Formula, Space group, Method, Result
C10H15LiO2S, "P-1, #2", r2SCAN+rVV10, quadrupole coupling size (S) 26.6 MHz; highest NQR line (S) 13.4 MHz
CsGdCdTe3, Cmcm, r2SCAN+rVV10, quadrupole coupling size (Gd) 209 MHz; highest NQR line (Gd) 105 MHz; field gradient Vzz (Cd) -5.19 ×10²¹ V/m²; field gradient's asymmetry (Cd) 0.35
SrCaY2S4, P2/m, r2SCAN meta-GGA, quadrupole coupling size (Ca) 0.416 MHz; highest NQR line (Ca) 0.087 MHz
ZnAl, P4/nmm, r2SCAN meta-GGA, quadrupole coupling size (Al) 1.48 MHz; highest NQR line (Al) 0.443 MHz
Rb2HfMoN4, I-4, r2SCAN meta-GGA, quadrupole coupling size (Mo) 0.994 MHz; highest NQR line (Mo) 0.298 MHz; field gradient Vzz (N) -1.58 ×10²¹ V/m²; field gradient's asymmetry (N) 0.44; quadrupole coupling size (N) 0.781 MHz; highest NQR line (N) 0.672 MHz
Mg30CoMnO32, "P4/mmm, #123", r2SCAN+U, quadrupole coupling size (Mn) 0.524 MHz; highest NQR line (Mn) 0.154 MHz
Ca2LaCBi, P4/mmm, r2SCAN+rVV10, quadrupole coupling size (La) 168 MHz; highest NQR line (La) 36.0 MHz; field gradient Vzz (C) -0.57 ×10²¹ V/m²; field gradient's asymmetry (C) 0.00; field gradient Vzz (Bi) 1.77 ×10²¹ V/m²; field gradient's asymmetry (Bi) 0.00
C9H16BNS, "Cc, #9", r2SCAN+rVV10, quadrupole coupling size (N) 2.26 MHz; highest NQR line (N) 1.71 MHz; field gradient Vzz (S) 19.8 ×10²¹ V/m²; field gradient's asymmetry (S) 0.62; quadrupole coupling size (S) 33.2 MHz; highest NQR line (S) 17.7 MHz
Ba2Mg2As2O, P63/mmc, r2SCAN+rVV10, quadrupole coupling size (As) 43.4 MHz; highest NQR line (As) 21.7 MHz; field gradient Vzz (O) 3.56 ×10²¹ V/m²; field gradient's asymmetry (O) 0.00; quadrupole coupling size (O) 2.20 MHz; highest NQR line (O) 0.660 MHz
NiPdAs, "Pnma, #62", r2SCAN meta-GGA, quadrupole coupling size (As) 51.2 MHz; highest NQR line (As) 28.2 MHz
K2MoO3S, "C2/m, #12", r2SCAN meta-GGA, quadrupole coupling size (S) 7.97 MHz; highest NQR line (S) 4.00 MHz
Ba2Pd6BiP, "Pmmn, #59", r2SCAN meta-GGA, quadrupole coupling size (Bi) 165 MHz; highest NQR line (Bi) 25.8 MHz; field gradient Vzz (P) 1.65 ×10²¹ V/m²; field gradient's asymmetry (P) 0.29
KLaMnWO6, "P21, #4", r2SCAN+U, quadrupole coupling size (La) 52.5 MHz; highest NQR line (La) 11.2 MHz; field gradient Vzz (Mn) -0.57 ×10²¹ V/m²; field gradient's asymmetry (Mn) 0.15; quadrupole coupling size (Mn) 4.53 MHz; highest NQR line (Mn) 1.35 MHz
Au2GeBi, "R-3m, #166", r2SCAN meta-GGA, quadrupole coupling size (Bi) 49.4 MHz; highest NQR line (Bi) 8.24 MHz
NaBi(SeO4)2, C2/m, r2SCAN meta-GGA, quadrupole coupling size (Bi) 49.2 MHz; highest NQR line (Bi) 7.77 MHz; field gradient Vzz (Se) -6.94 ×10²¹ V/m²; field gradient's asymmetry (Se) 0.20
Ti2Pt9Ge, "P4/mmm, #123", r2SCAN meta-GGA, quadrupole coupling size (Ge) 7.53 MHz; highest NQR line (Ge) 1.26 MHz